First-principles data

When monoclinic Ba3Ge2N2 [P21/m] is calculated with r²SCAN+rVV10, the intermediate-to-maximum principal plasma frequency ratio is 0.19, the solar absorptivity of a planar surface is 69 %, the visible light transmittance of a film 10 nm thick is 47 %, the plasmonic quality factor −ε1/ε2 at 633 nm is 0.00, the optical reflectance for 633 nm light is 33 % and the absolute reflectance anisotropy between polarizations at 633 nm is 12 points.
When hexagonal AuCaP [P63/mmc] (wavelength: 827, thickness: 10) is calculated with r²SCAN (remark: only rough, in a semimetal), the intermediate-to-maximum principal plasma frequency ratio is 1.
We ran r²SCAN+rVV10 on rhombohedral BiSc2Se [R-3m] and found that its intermediate-to-maximum principal plasma frequency ratio is 1, its solar absorptivity of a planar surface is 55 %, its visible light transmittance of a film 10 nm thick is 35 %, its plasmonic quality factor −ε1/ε2 at 633 nm is 0.00, its optical reflectance for 633 nm light is 38 % and its absolute reflectance anisotropy between polarizations at 633 nm is 10 points.
We ran r²SCAN on trigonal Ta3TiS8 [P-3m1] and found that its intermediate-to-maximum principal plasma frequency ratio is 1, its solar absorptivity of a planar surface is 58 %, its plasmonic quality factor −ε1/ε2 at 1064 nm is 0.00, its optical reflectance for 1064 nm light is 45 % and its absolute reflectance anisotropy between polarizations at 1064 nm is 23 points.
We ran r²SCAN on orthorhombic LaGeSb [Cmcm] and found that its intermediate-to-maximum principal plasma frequency ratio is 0.84, its solar absorptivity of a planar surface is 44 %, its visible light transmittance of a film 10 nm thick is 32 %, its plasmonic quality factor −ε1/ε2 at 633 nm is 0.00, its optical reflectance for 633 nm light is 48 % and its absolute reflectance anisotropy between polarizations at 633 nm is 13 points.
When orthorhombic Ta5B6 [Cmmm] is calculated with r²SCAN, the intermediate-to-maximum principal plasma frequency ratio is 0.96, the solar absorptivity of a planar surface is 40 %, the visible light transmittance of a film 10 nm thick is 24.3 %, the plasmonic quality factor −ε1/ε2 at 555 nm is 0.01, the optical reflectance for 555 nm light is 52 % and the absolute reflectance anisotropy between polarizations at 555 nm is 5 points.